Calculated properties

TiNbFe3Al (P63mc, No. 186) by r2SCAN -> unit-cell volume (12 atoms) 163.7 Å³
Li2HgGeS2Se2 (Fmm2, No. 42) by r2SCAN -> unit-cell volume 733.3 Å³, number of formula units Z 4